DFT results

Compound; Space group; Theory; Result
RhPt2Ag; R-3m; r2SCAN meta-GGA; "electrons per atom (filled shells, Rh 4d) 8.2; band centre from the Fermi level (filled shells, Rh 4d) -2.71 eV; electrons per atom (filled shells, Pt 5d) 9.0; band centre from the Fermi level (filled shells, Pt 5d) -3.35 eV; electrons per atom (filled shells, Ag 4d) 9.8; band centre from the Fermi level (filled shells, Ag 4d) -4.59 eV"
MnRhIrAl; F-43m; r2SCAN meta-GGA; "electrons per atom (filled shells, Mn 3d) 5.5; band centre from the Fermi level (filled shells, Mn 3d) -2.98 eV; electrons per atom (filled shells, Rh 4d) 8.4; band centre from the Fermi level (filled shells, Rh 4d) -2.99 eV; electrons per atom (filled shells, Ir 5d) 8.2; band centre from the Fermi level (filled shells, Ir 5d) -3.22 eV"
Ca2RhSnGe; C2/m; r2SCAN meta-GGA; "electrons per atom (filled shells, Ge 4s) 1.6; band centre from the Fermi level (filled shells, Ge 4s) -8.24 eV; electrons per atom (filled shells, Ge 4p) 3.6; band centre from the Fermi level (filled shells, Ge 4p) -2.02 eV"
La2Rh3Ir2B4; Fmmm; r2SCAN meta-GGA; "electrons per atom (filled shells, La 5d) 2.0; band centre from the Fermi level (filled shells, La 5d) -3.41 eV; electrons per atom (filled shells, La 4f) 0.2; band centre from the Fermi level (filled shells, La 4f) -2.52 eV; electrons per atom (filled shells, Rh 4d) 8.1; band centre from the Fermi level (filled shells, Rh 4d) -3.91 eV"